Values from experiment

[experimental] Eu3Fe5O12 (cubic, Ia-3d, 160 atoms per cell, powder, 303 K, X-ray diffraction): unit cell volume = 1948 Å³
[experimental] Mg2Ce (C15, Fd-3m, 24 atoms per cell): unit cell volume = 663.1 Å³
[experimental] Li2BaSiSe4 (tetragonal, I-42m, Z = 2): unit cell volume = 395.3 Å³
[experimental] KCuF3 (tetragonal distorted perovskite, I4/mcm, 20 atoms per cell, 298 K, larger tetragonal cell, X-ray powder diffraction): unit cell volume = 269.1 Å³